Simulation summary

1. cubic Ni3Al7 in Im-3m: GGA-PBEsol atomic volume 14.4 Å³ per atom
2. triclinic C6H5O7PSSn2 in P-1: r2SCAN+rVV10 rate of change of the band gap with pressure -230 meV/GPa, calculated ∂Eg/∂(ln V) 3.44 eV, calculated aV (lowest direct gap) 2.75 eV, bulk modulus B 15.0 GPa
3. tetragonal CuAlGeTe4 in I-4, hole-type charge carriers: HSE06 + spin-orbit coupling maximum S²σ/τ at room temperature 6.2 ×10¹⁰ W/(m K² s), maximum S²σ/τ at 600 K 22 ×10¹⁰ W/(m K² s), maximum S²σ/τ at 900 K 41 ×10¹⁰ W/(m K² s)
4. rhombohedral CaSc2ZrO6 in R3: HSE06+BSE ground-state direct-exciton binding energy 0.909 eV, EX (lowest bright state) 5.251 eV, n(589 nm) with excitonic effects 2.138
5. trigonal TlPt2S3 in P-3m1: HSE06 + spin-orbit coupling Seebeck coefficient along a at zero doping and T = 900 K -297 μV K⁻¹, Seebeck coefficient along c at zero doping and T = 900 K -150 μV K⁻¹
6. rhombohedral SrNiBr6 in R-3m: GGA-PBEsol formation energy per atom -1.05 eV/atom
7. tetragonal TiNbMnFe in P4mm: r2SCAN + spin-orbit coupling μ_orb of Ti (spins ∥ c) -0.006 Bohr magnetons, μ_orb of Nb (spins ∥ c) -0.003 Bohr magnetons, μ_orb of Mn (spins ∥ c) 0.003 Bohr magnetons, m_orb(Ti) for M ∥ a -0.007 Bohr magnetons, m_orb(Nb) for M ∥ a -0.003 Bohr magnetons
8. perovskite LiNiH3, free carriers (electrons): r2SCAN + spin-orbit coupling (remark: The undoped crystal's own electrons and holes change the coefficient by 10 μV/K or more up to 10²¹ per cm³ at 300 K, up to 10²¹ at 600 K and up to 10²¹ at 900 K, and the second set's often at heavier doping and lower temperature too. Those values hang on the overlap, and on giving electrons and holes the same relaxation time. r2SCAN can close a real gap. HSE06 gives these bands no gap) Seebeck coefficient S at T = 900 K and doping concentration 1e+18 cm⁻³ -5 μV K⁻¹, Seebeck coefficient S at T = 900 K and doping concentration 1e+19 cm⁻³ -5 μV K⁻¹, Seebeck coefficient S at T = 900 K and doping concentration 1e+20 cm⁻³ -5 μV K⁻¹, Seebeck coefficient S at T = 900 K and doping concentration 1e+21 cm⁻³ -5 μV K⁻¹
9. Cu4CdZnSn2S8 in P-42m: r2SCAN meta-GGA magnetic moment per atom 0.00 μB/atom
10. P2/c Lu2WO6(001) on Ia-3 Gd2O3(110): r2SCAN+rVV10 ideal work of separation 2.58 J/m², minimum atom–atom distance between film and substrate 1.89 Å, interfacial dipole energy 2.09 eV
11. ScMn7Co16Si8 in Fm-3m: r2SCAN meta-GGA magnetic moment per atom 1.12 μB/atom
12. tetragonal CaLaIr4As4 in P4/mmm, +3% biaxial strain in the (001) plane: r2SCAN meta-GGA DOS within ~0.2 eV of EF 0.535 states/eV per atom, E_strain 23.24 meV/atom, mean in-plane stress (negative in compression) 6.113 GPa
13. Rh7Sb in Fm-3m: r2SCAN meta-GGA Rh 4d PDOS per atom integrated over occupied states 8.2, rhodium 4d band centre (filled states only, Fermi level at zero) -2.88 eV, Sb 5s PDOS per atom integrated over occupied states 1.5, antimony 5s band centre (filled states only, Fermi level at zero) -10.68 eV, Sb 5p PDOS per atom integrated over occupied states 3.0, antimony 5p band centre (filled states only, Fermi level at zero) -5.45 eV
14. Pb2(SO4)F2 in C2/c, N on O's site, site 8f at 0.09 0.36 0.29: HSE06 hybrid DFT E(0/1+) - E_VBM 0.67 eV, E_CBM - E(0/1+) 4.39 eV, E(1-/0) - E_VBM 1.33 eV, E_CBM - E(1-/0) 3.72 eV
15. rhombohedral AuGaO2 in R-3m, at 5 GPa: r2SCAN-L atomic volume 11.9 Å³ per atom
16. orthorhombic SrAgGa in Pnma: r2SCAN meta-GGA imaginary part of the interband dielectric function at 0.5 eV 79, imaginary part of the interband dielectric function at 0.75 eV 54, imaginary part of the interband dielectric function at 1 eV 28, imaginary part of the interband dielectric function at 1.25 eV 18, imaginary part of the interband dielectric function at 1.5 eV 17, imaginary part of the interband dielectric function at 2 eV 18